First-principles data

PET-MAD-S 1.6 (machine-learned potential) run on NbZrTi₂As₂ (Cmcm, #63) finished: unit cell volume (24 atoms) = 408.4 Å³
rev-vdW-DF2 run on AsHBr2 (Cmc21) finished: volume of the conventional unit cell = 393.6 Å³, number of atoms in the cell = 16, volume per atom = 24.60 Å³
DFT (r2SCAN) run on Au₂MnAl (P4/mmm, #123) finished: unit cell volume (4 atoms) = 64.48 Å³
DFT (PBE) run on Nb₂AsPO₁₀ (P4̄m2, #115) finished: cell volume (Z = 1) = 183.1 Å³, volume per atom = 13.08 Å³